[r²SCAN] monoclinic copper metaphosphate (C2/c): E above hull = 14 meV atom⁻¹, cohesive energy Ec = 5.04 eV/atom, ρ_calc = 3.61 g/cm³
[r2SCAN+U] orthorhombic GaMnYO5 (Pbam), calculated at 600 K: frequency at 50% cumulative lattice thermal conductivity = 77 1/cm, frequency at 90% cumulative lattice thermal conductivity = 223 1/cm
[r2SCAN+rVV10] C10H5Cl4NS2 (P21): C 2p orbital occupancy per atom = 2.7, carbon 2p band centre (filled states only, valence band top at zero) = -5.09 eV, H 1s orbital occupancy per atom = 0.7, hydrogen 1s band centre (filled states only, valence band top at zero) = -6.17 eV, N 2p orbital occupancy per atom = 3.5, nitrogen 2p band centre (filled states only, valence band top at zero) = -3.82 eV
[r²SCAN] orthorhombic Pt4VMnMo2 (Cmmm), at the lattice parameters of Ta2MnVPt4 (remark: doubtful; without LO-TO splitting): highest optical phonon frequency at Γ = 255 1/cm
[r2SCAN+rVV10] GaP(110) covered by Na2O(110): work per unit area to separate the interface into two free surfaces = 1.60 J/m^2, minimum distance across the interface d_min = 1.96 Å, dipole-induced potential shift at the interface = -3.54 eV
[r²SCAN] orthorhombic sodium iodate (Pnma): B0 = 34 GPa
[r2SCAN+rVV10] PoO2 (Fm-3m): ΔEf = -1.10 eV/atom; vs measured: formation enthalpy = -252 kJ/mol (cubic, 298.15 K)
[HSE06] monoclinic ZnCu2SiSeS3 (Cm): ε∞ = 6.32, refractive index = 2.51, linear birefringence = 0.071, reflectance R (hν < Eg) = 0.186, electronic dipole polarizability = 22.8 Å³ per formula unit
[PET-OMat-S (machine-learned potential)] orthorhombic CoRu3NbTi3 (Amm2), neutral Ti-site vacancy (site 1 of 2), 32-atom simulation cell, with respect to the elemental phases: formation energy E_f = 2.77 eV
[r2SCAN+rVV10] trigonal PaGaRbBr6 (P-31c): separation of the two highest valence bands in the VBM spin channel = 0.00 eV, energy distance to the opposite-spin VBM = 1.44 eV
[HSE06] WMoTe4 (Cmm2): computed bandgap in the monolayer limit = 1.48 eV
[r2SCAN+U+rVV10] W2O2Te3Se4Cl8 (Cc): average QTAIM charge of W = 2.56 e, average QTAIM charge of O = -1.05 e, average QTAIM charge of Te = 0.80 e, average QTAIM charge of Se = -0.23 e, average QTAIM charge of Cl = -0.56 e
[r2SCAN+rVV10] rhombohedral UBi2NaSe6 (R3): computed energy gap = 1.14 eV
[r²SCAN] monoclinic In3Mg8 (C2/m) (remark: metallic, and in good metals electrons carry most of the heat): bulk modulus divided by modulus of rigidity = 2.11, longitudinal wave speed cL = 4.47 km/s, shear wave velocity = 2.41 km/s, mean sound velocity vm = 2.69 km/s, Debye temperature θD = 284 K, theoretical minimum κL = 0.65 W/(m·K)
[r2SCAN+U] orthorhombic lithium manganese arsenate (Pnma): average QTAIM charge of Li = 0.91 e, average QTAIM charge of Mn = 1.59 e, average QTAIM charge of As = 2.77 e, average QTAIM charge of O = -1.32 e
[r²SCAN] tetragonal Mn3MgC (P4mm): B0 = 94 GPa
[HSE06, on the structure from r2SCAN+rVV10] zinc-blende gallium antimonide (F-43m): HSE06 electronic dielectric constant = 13.71; vs measured: electronic permittivity = 14.44 (cubic, 298 K)
[r²SCAN] rhombohedral Y8SiSe3S3 (R-3m): maximum sulfur nuclear quadrupole resonance (NQR) frequency = 1.03 MHz
[r2SCAN+rVV10] C2H14N2O16P4Sc2 (P2/c): main component Vzz of the EFG tensor at N = 2.20 ×10²¹ V/m², EFG asymmetry (N) = 0.38, modulus of the nitrogen nuclear quadrupole coupling e²Qq/h = 1.09 MHz, maximum nitrogen nuclear quadrupole resonance (NQR) frequency = 0.918 MHz, main component Vzz of the EFG tensor at C = 3.89 ×10²¹ V/m², EFG asymmetry (C) = 0.40
[r2SCAN+rVV10] tetragonal GaZn2NaSe4 (I-42m): electron effective mass m* = 0.17 m_0
[r2SCAN+U] trigonal ScMnRbF6 (P312): F 2p orbital occupancy per atom = 5.7, fluorine 2p band centre (filled states only, valence band top at zero) = -3.95 eV
[r2SCAN+rVV10] amorphous SnInWOx (Sn:In:W = 51:41:8) (remark: a learned potential made the glass): harmonic specific heat at 100 K = 0.157 J/(g K), harmonic specific heat at 150 K = 0.229 J/(g K), harmonic specific heat at 200 K = 0.286 J/(g K), harmonic specific heat at 250 K = 0.328 J/(g K), harmonic specific heat at room temperature = 0.359 J/(g K), harmonic specific heat at 400 K = 0.399 J/(g K)
[r²SCAN] tetragonal PbPd2Tb2 (P4/mbm): mean Tb Bader volume = 17.2 Å³, mean Pd Bader volume = 23.7 Å³, mean Pb Bader volume = 30.2 Å³
[r²SCAN] chondrodite (Mg5Si2O8F2), calculated at 600 K: cubic anharmonicity of the forces at classical thermal amplitudes as a percentage of the harmonic term = 20, percent of heat-carrying phonon scattering due to four-phonon processes = 8, 100 × κC/(κP + κC) = 21